DFT results

Task: estimate the r2SCAN meta-GGA result for tetragonal Li4Si [I4/m, tetragonal].
Answer: volume of the conventional unit cell (Z = 2) 154.2 Å³ and volume per atom 15.42 Å³

Q: What does HSE06 hybrid DFT give for tetragonal Zr2MoCu [P4/mmm, tetragonal]?
A: The volume of the conventional unit cell (Z = 1) is 72.38 Å³.

Q: What does r2SCAN meta-GGA give for triclinic ZnIn6Al2GeN10 [P1, triclinic]?
A: The volume of the conventional unit cell is 271.0 Å³, the number of formula units Z is 1 and the volume per atom is 13.55 Å³.

Task: estimate the r2SCAN+rVV10 result for CH3I [Pnma].
Answer: volume of the conventional unit cell 300.6 Å³ and number of atoms in the cell 20